Rh₃Al₅ [Cmm2, #35]; SOGGA; calculated band gap Eg: 0.00 eV
SrAl₂C₂ [P3̄m1, #164], under biaxial strain of +0.5% in the (0001) plane; HSE06; calculated band gap Eg: 1.14 eV
V4Zn4Co [I4/mmm]; WC; calculated band gap Eg: 0.00 eV
AlSiTe₃ [P3̄1m, #162]; GW (G0W0 from r2SCAN); calculated band gap Eg: 1.95 eV
Cu₂CdGeS₂Te₂ [Fmm2, #42], uniaxial ε_[001] = +1.5%, ε⊥ = 0; PBEsol; calculated band gap Eg: 0.00 eV
MnPt₇Si₂ [I4/mmm, #139], -1% [001] uniaxial strain; PBEsol; calculated band gap Eg: 0.00 eV
AlBN2 [I-42d]; DD-RSH-CAM; calculated band gap Eg: 5.01 eV
SrNbNO₂ [P4mm, #99], +4.5% shear, axes [100] and [001]; PBEsol+DMFT; calculated band gap Eg: 2.31 eV [measured: unstrained SrNbNO2 (perovskite): optical gap 1.8 eV (powder, approximate value)]